DFT results

HSE06 predicts that cesium hexachloroantimonate(V) in R-3, no. 148 has a calculated smallest valence-to-conduction band separation at the same k-point of 3.48 eV.

HSE06 gives BaTa2Se4 in Cmm2 a calculated smallest valence-to-conduction band separation at the same k-point of 0.97 eV.

r2SCAN+U gives cryolite-type sodium hexafluoronickelate(III) a calculated smallest valence-to-conduction band separation at the same k-point of 1.26 eV.

HSE06 gives LiAg2VO4 in Pc, no. 7 a calculated smallest valence-to-conduction band separation at the same k-point of 3.23 eV.

HSE06 gives W3Se2Br12 in P-1 a calculated smallest valence-to-conduction band separation at the same k-point of 0.98 eV.

HSE06 gives LaVN3 in P1, no. 1 a calculated smallest valence-to-conduction band separation at the same k-point of 2.01 eV.

HSE06+D3 gives Hg3S2 in P3_221, no. 154 a calculated smallest valence-to-conduction band separation at the same k-point of 1.96 eV, a calculated electronic band gap E_g with SOC included of 1.71 eV, a calculated density of 9.25 g/cm^3 and a signed distance to the hull of all other phases (positive above) of 29 meV/atom.

r²SCAN predicts that SrAlO(BO3) in Pnma, no. 62 has a calculated smallest valence-to-conduction band separation at the same k-point of 4.69 eV.

r2SCAN+rVV10 gives Rb2LiAlH6 in Fm-3m a calculated smallest valence-to-conduction band separation at the same k-point of 3.36 eV.

r²SCAN predicts that ScNpF8 in P422, no. 89 has a calculated smallest valence-to-conduction band separation at the same k-point of 0.87 eV.

HSE06 predicts that K2PdH4 in I4/mmm, no. 139 has a calculated smallest valence-to-conduction band separation at the same k-point of 3.91 eV.

r²SCAN gives SnGe2O6 in P-31m, no. 162 a calculated smallest valence-to-conduction band separation at the same k-point of 2.38 eV.